First-principles data

barium platinum oxide (Ba$_{35}$PtO$_{36}$) [Amm2] | r²SCAN0 | energy of formation: -2.7 eV per atom